Simulation summary

Calculations on Cl on O's site in amorphous LaAlO3 with HSE06 (remark: this method missed its lab check; a learned potential made the glass; only 3 of 6 sites gave a value) yield a site-to-site standard deviation of the vertical transition level (-1 → 0) relative to the valence band maximum of 0.62 eV.